Computed values

Q: What does r2SCAN meta-GGA give for tetragonal barium molybdate (+2.4% strain along [100], no Poisson relaxation)?
A: The strain energy per atom is 2.828 meV atom⁻¹ and the longitudinal stress in uniaxial tension (+) or compression (−) is 2.209 GPa.

Q: What does HISS give for Tl2MnSiS4 (space group I-42m) (on the lattice of Tl2MnSiSe4)?
A: The largest atomic spin magnetic moment is 4.601 μ_B.